Computed values

crystal; space group; functional; remark; result
cerium monosulfide (CeS); #225; optB86b-vdW; -; "conventional cell volume 180.8 Å³; number of atoms in the cell 8"
lithium zinc fluoride (LiZnF3); #63; PBEsol+D3(BJ); -; "cell volume 199.3 Å³; number of atoms in the cell 20"
thallium gold iodide (TlAu2I3); #12; r²SCAN+rVV10; -; "volume of the conventional unit cell (Z = 4) 904.3 Å³; volume per atom 37.68 Å³"
Cu3Ag2Zn; Cmmm; MACE-MPA-0 (machine-learned potential); doubtful: it relaxed to a cell whose proportions differ from the given one's by over 8%; volume of the conventional unit cell (Z = 4) 345.8 Å³
Cu-In compound CuIn; #221; PBE; -; unit cell volume (Z = 1) 35.60 Å³
Ti3Ru3Ge2P; P-62m; r2SCAN; -; conventional cell volume (9 atoms) 130.0 Å³
magnesium zinc telluride (MgZnTe2); #122; r2SCAN; -; "unit-cell volume 498.1 Å³; number of atoms in the cell 16"
lanthanum nitride (LaN); #216; HSE06; -; cell volume (Z = 4) 174.8 Å³
ruthenium zinc silicide (Ru6ZnSi); #123; LDA; -; cell volume V (8 atoms) 103.6 Å³
Si5GeN8; #6; r2SCAN; -; "cell volume V 149.8 Å³; number of atoms in the cell 14; volume per atom 10.70 Å³"
Pt-Zn compound PtZn3; #194; optB86b-vdW; -; "unit cell volume 113.8 Å³; number of formula units Z 2"
LaSiBO5; #7; HSE06; -; "cell volume 189.0 Å³; number of atoms in the cell 16"
In4PAs3; #25; GFN1-xTB (tight binding); -; "volume of the unit cell 221.4 Å³; number of formula units Z 1; volume per atom 27.67 Å³"
zinc-blende BeS; F-43m; LDA; -; unit cell volume (Z = 4) 110.9 Å³
GeTeO5; #14; r²SCAN+rVV10; -; volume of the unit cell (Z = 4) 288.1 Å³
Ti-Nb-Ru compound Ti2Nb6Ru; #12; r2SCAN; -; "unit-cell volume 308.9 Å³; number of atoms in the cell 18"
C6H16Cu2N2O12; #2; HSE06+D3(BJ); -; "unit cell volume (38 atoms) 351.5 Å³; volume per atom 9.249 Å³"
Mg3ZnO4; C2/m; PET-OMat-S (machine-learned potential); -; "cell volume 156.5 Å³; number of formula units Z 2"
cubic spinel zinc thioaluminate; -; PBE; -; "unit cell volume (Z = 8) 1028 Å³; volume per atom 18.35 Å³"
Mg6SSe2Te3; #8; PET-OMAD-S (machine-learned potential); -; unit-cell volume (24 atoms) 692.0 Å³
magnesium cadmium zinc sulfide (MgCdZn2S4); #121; r2SCAN; -; "unit cell volume (16 atoms) 346.9 Å³; volume per atom 21.68 Å³"
vanadium cobalt beryllium boride (V4Co2BeB12); #71; r2SCAN; -; "unit cell volume 290.3 Å³; number of atoms in the cell 38"
AlIn3PAs3; #160; HSE06; -; unit cell volume (hexagonal axes, 24 atoms) 631.7 Å³
LiLaOS; P4/nmm; PET-MAD-S 1.6+D3(BJ) (machine-learned potential); -; "unit-cell volume (Z = 2) 137.9 Å³; volume per atom 17.24 Å³"